CuNbO3F [P-1], F 1s core level, reference: LiF, in space group 225 by DFT-r2SCAN -> ΔBE 1.09 eV, initial-state component of the XPS chemical shift 2.96 eV, screening correction to the initial-state core-level shift -1.87 eV